Computed values

formula & symmetry & theory & result \\
\hline
Ba3Pd7Ag2 & R-3m & r2SCAN meta-GGA & unit cell volume (hexagonal axes, Z = 3) 753.8 Å³; volume per atom 20.94 Å³ \\
Fe5Co6Pb & Immm & r2SCAN meta-GGA & unit cell volume 297.4 Å³; number of atoms in the cell 24 \\
beta-ZnMoO4 & - & r2SCAN meta-GGA & unit cell volume 130.8 Å³; number of formula units Z 2 \\
Pt2Cu3 & R-3m & r2SCAN meta-GGA & unit cell volume (hexagonal axes, Z = 3) 198.9 Å³ \\
YNiGa2Al4 & P4/mmm & r2SCAN meta-GGA & unit cell volume (Z = 1) 137.3 Å³ \\
BiTiO3 & R3m & MACE-MPA-0 (machine-learned potential) & unit cell volume (hexagonal axes) 196.8 Å³; number of formula units Z 3 \\
Ag5IO6 & R-3c & MS2 & unit cell volume (hexagonal axes, 72 atoms) 971.3 Å³; volume per atom 13.49 Å³ \\
CsInS2 & I-4m2 & DFT-LDA & unit cell volume (Z = 2) 220.2 Å³ \\
PbSi5 & P3m1 & DFT (PBEsol) & unit cell volume 138.5 Å³; number of formula units Z 1 \\
fluorite CaF2 & - & DFT (PBE) & unit cell volume (Z = 4) 167.1 Å³ \\
SrCo4Ge6 & I-42m & DFT (PBEsol) & unit cell volume (Z = 2) 334.9 Å³ \\
Ba2SrTi3O9 & P-3m1 & MACE-MPA-0+D3(BJ) (machine-learned potential) & unit cell volume (Z = 1) 188.8 Å³ \\